Simulation summary

r2SCAN predicts that BaMgSn (Pnma, No. 62) (temp. 600 K) has a frequency below which heat is carried (50%) of 41 cm-1 and a frequency below which heat is carried (90%) of 77 cm-1.
r2SCAN+rVV10 predicts that PaSe₄Y (C2/m, No. 12) (temp. 300 K) has a frequency below which heat is carried (50%) of 36 cm-1 and a frequency below which heat is carried (90%) of 93 cm-1.